Computed values

Ag3TlBi2O6 in C2/m | r2SCAN+D4 | unit-cell volume (24 atoms) 419.4 Å³
PdAu4Ag3 in I4/mmm | DFT-PBEsol | unit-cell volume 263.5 Å³ | number of atoms in the cell 16 | volume per atom 16.47 Å³
γ-CsPbI3 in Pnma | DFT-PBEsol | unit-cell volume (20 atoms) 876.2 Å³
GaS in R-3m | CHGNet 0.3.0+D3(BJ) (machine-learned potential) | unit-cell volume (hexagonal axes, Z = 6) 248.8 Å³
AuSO3 in P2_1/m | MACE-MPA-0+D3(BJ) (machine-learned potential) | unit-cell volume 288.4 Å³ | number of formula units Z 4
LaAgHgGa2 in F222 | DFT-HSE06 | unit-cell volume 437.7 Å³ | number of formula units Z 4 | volume per atom 21.88 Å³
Zr3Sc in Pm-3m | PET-MAD-S 1.6 (machine-learned potential) | unit-cell volume (4 atoms) 94.87 Å³ | volume per atom 23.72 Å³
TiRh3 in Pm-3m | DFT-r2SCAN | unit-cell volume 55.97 Å³ | number of formula units Z 1
AuAgSb in P4/nmm | MACE-MPA-0 (machine-learned potential) | unit-cell volume (6 atoms) 133.0 Å³ | volume per atom 22.17 Å³
β-SnS in Cmcm | vdW-DF3-opt2 | unit-cell volume 191.7 Å³ | number of atoms in the cell 8
C17H15NO3 in P-1 | r2SCAN+rVV10 | unit-cell volume (Z = 2) 658.8 Å³
La2PdZnSb2O2 in P-4m2 | DFT-PBEsol | unit-cell volume 163.6 Å³ | number of formula units Z 1
Ruddlesden-Popper Ba2PbO4 in I4/mmm | r2SCAN+rVV10 | unit-cell volume (Z = 2) 245.4 Å³
Mg2Cd2ZnSe5 in R3m | DFT-PBEsol | unit-cell volume (hexagonal axes, 30 atoms) 622.6 Å³
Ba2Ag4Sn3P in P-4m2 | DFT-PBEsol | unit-cell volume 247.5 Å³ | number of atoms in the cell 10 | volume per atom 24.75 Å³
BaCaIrZn6 in P3m1 | DFT-PBEsol | unit-cell volume 171.0 Å³ | number of atoms in the cell 9
Bi2Te2Se in R3m | RPBE+D3 | unit-cell volume (hexagonal axes, 15 atoms) 497.1 Å³
Mg4Ta2O9 in P3 | DFT-PBEsol | unit-cell volume 330.4 Å³ | number of formula units Z 2 | volume per atom 11.01 Å³
ordered PbGe0.25Sn0.75 in P-43m | PET-OMat-S (machine-learned potential) | unit-cell volume 308.9 Å³ | number of atoms in the cell 8
La3CuSiSe7 in P6_3 | r2SCAN+rVV10 | unit-cell volume (Z = 2) 606.2 Å³
Pt5Au3Ag2 in P1 | EAM (force field) | unit-cell volume (Z = 1) 156.4 Å³
MoKrCl3 in P6_3/mmc | DFT-HSE06 | unit-cell volume 407.9 Å³ | number of atoms in the cell 10
MoHf2C3 in P6_3mc | DFT-PBEsol | unit-cell volume 171.5 Å³ | number of atoms in the cell 12 | volume per atom 14.29 Å³
Sr3YRhO6 in R-3c | DFT-r2SCAN | unit-cell volume (hexagonal axes) 937.9 Å³ | number of formula units Z 6